First-principles data

When F6SnTa [No. 225] (on the lattice of FeTaF6) is calculated with r2SCAN, the lowest ω_opt(Γ) (< 0 if imaginary) is -201.1 cm-1.
We ran PBEsol on LaNi2 [No. 227] (on the lattice of LaRh2) (remark: without LO-TO splitting) and found that its top zone-centre optical mode is 135 cm-1.
We ran r²SCAN+U on MnO6SeSr [No. 149] and found that its bulk modulus B is 118 GPa.
We ran r²SCAN+rVV10 on CoAu2(CN)8·8H2O [No. 2] and found that its Co spin moment magnitude (with SOC) is 2.60 μB and its total spin mag. moment incl. SO coupling is 3.00 μB per formula unit.
We ran PBEsol on O8Ta2TiY [No. 3] and found that its reflectivity R(λ = 589 nm) is 13.70 %, its optical constant n at 589 nm is 2.167, its k at 589 nm is 0.118, its optical constant n at 193 nm is 2.043 and its k at 193 nm is 1.349.
We ran HSE06 + spin-orbit coupling on conduction-band electrons in FH3KO4P [No. 14] and found that its thermopower S with 1e+18 carriers/cm³ at 300 K is -411 μV K⁻¹, its thermopower S with 1e+19 carriers/cm³ at 300 K is -219 μV K⁻¹ and its thermopower S with 1e+20 carriers/cm³ at 300 K is -71 μV K⁻¹.
We ran r2SCAN on Ca2AlSi [P21/m] and found that its resistivity–mean free path product along the worst axis is 52.4 ×10⁻¹⁶ Ω m².
When spinel CdCr2O4 (at 300 K) is calculated with r²SCAN+U, the median heat-carrier MFP is 79 nm, the median group velocity of heat-carrying phonons is 3.0 km/s and the median lifetime of heat-carrying phonons is 24 ps.